Computed values

Crystal, Space group, Functional, Mean net atomic charge of Tl from Bader analysis [e], Mean net atomic charge of Co from Bader analysis [e], Mean net atomic charge of Np from Bader analysis [e], Mean net atomic charge of O from Bader analysis [e]
triclinic Co1 Np3 O12 Tl2, #2, r²SCAN+U, 0.84, 1.79, 2.90, -1.02